Simulation summary

Task: estimate the PBEsol result for NiCu3Ag (Cm).
Answer: conventional cell volume 121.8 Å³ and number of atoms in the cell 10

Q: What does PBEsol give for RhCu2Mg3 (P4/mmm, No. 123)?
A: The conventional cell volume is 89.56 Å³ and the number of formula units Z is 1.

Task: estimate the PET-OMat-S (machine-learned potential) result for La2Cu3Ga6 (P-62m, No. 189).
Answer: conventional cell volume (11 atoms) 212.7 Å³ and volume per atom 19.34 Å³

Q: What does PBEsol give for Ti3AlGa (Cm, No. 8)?
A: The conventional cell volume is 158.0 Å³ and the number of atoms in the cell is 10.

Task: estimate the rev-vdW-DF2 result for ScTaP2Cl2 (P2/m, No. 10).
Answer: conventional cell volume 125.8 Å³ and number of atoms in the cell 6

Task: estimate the SevenNet-0 (machine-learned potential) result for La2ScLuO6 (P3m1, No. 156).
Answer: conventional cell volume 144.9 Å³, number of atoms in the cell 10 and volume per atom 14.49 Å³

Task: estimate the PBE result for YNbO4 (yttrium niobate) (P2/c, No. 13).
Answer: conventional cell volume (12 atoms) 149.6 Å³

Task: estimate the PBEsol result for Fe2IrB3 (R32, No. 155).
Answer: conventional cell volume (hexagonal axes, 18 atoms) 159.2 Å³ and volume per atom 8.847 Å³